Calculated properties

r2SCAN+U predicts that tetragonal BaGdCuFeO₅ in P4mm has an energy above hull of 0.0 meV/atom and a density of 7.00 g/cm³.
r2SCAN+rVV10 gives monoclinic ordered In₀.₅Ga₀.₅Br in P2₁/m an energy above hull of 73 meV/atom, a cohesive energy of 2.79 eV/atom and a density of 4.96 g/cm³.